Simulation summary

compound & space group & case & method & remark & result \\
\hline
baddeleyite-type HfO$_{2}$ & - & nearest-neighbor Y$_\text{Hf}$–Mg$_\text{Hf}$ pair & hybrid DFT (HSE06) & - & metastable transition level above valence band (-1/-2) 1.96 eV; metastable transition level below conduction band (-1/-2) 3.72 eV; metastable transition level above valence band (-2/-3) 1.25 eV; metastable transition level below conduction band (-2/-3) 4.44 eV \\
rutile GeO2 & P42/mnm & F on O's site next to Sb on Ge's site & DFT (r2SCAN) & - & metastable transition level above valence band (+2/+1) 2.50 eV; metastable transition level above valence band (+1/0) 2.37 eV \\
α-Al$_{2}$O$_{3}$ & R$\bar{3}$c & nearest-neighbor V$_\text{Al}$–Si$_\text{Al}$ pair & hybrid DFT (HSE06) & Si_Al–v_Al(-4) may not be converged; Si_Al–v_Al can rearrange into a lower defect & metastable transition level above valence band (-3/-4) 7.59 eV; metastable transition level below conduction band (-3/-4) 0.52 eV \\
4H-SiC & P6$_{3}$mc & nearest-neighbor Si$_\text{C}$–As$_\text{Si}$ pair & hybrid DFT (HSE06) & As_Si–Si_C can rearrange into a lower defect & metastable transition level above valence band (0/-1) 3.07 eV; metastable transition level below conduction band (0/-1) 0.07 eV \\